DFT results

- Hf6NO (#148): DFT-PBEsol volume of the unit cell (hexagonal axes, Z = 3) 404.6 Å³
- La2MgSiO6 (#148): HSEsol volume of the unit cell (hexagonal axes) 322.5 Å³, number of atoms in the cell 30
- PdSeBr (C2/m): r2SCAN+rVV10 volume of the unit cell 290.7 Å³, number of atoms in the cell 12
- Ag3Ga4O8 (#166): DFT (r2SCAN) volume of the unit cell (hexagonal axes, Z = 3) 561.6 Å³, volume per atom 12.48 Å³
- Fe2ScF9 (P-3m1): r2SCAN+U volume of the unit cell 180.0 Å³, number of formula units Z 1
- Sc4SiS3 (#139): revTPSS volume of the unit cell (16 atoms) 291.4 Å³, volume per atom 18.21 Å³
- ScBS2O (#9): DFT (LDA) volume of the unit cell 280.7 Å³, number of formula units Z 4
- Sr(SCN)2 (C2/m): DFT (r2SCAN) volume of the unit cell 577.9 Å³, number of formula units Z 4